Compound  Symmetry  Method  Unit cell volume [Å³]  Number of formula units Z
La₆Cu₂Ag  Immm  DFT-r2SCAN  1074  4
Ti₃Al  I4/mmm  EAM (force field)  137.5  2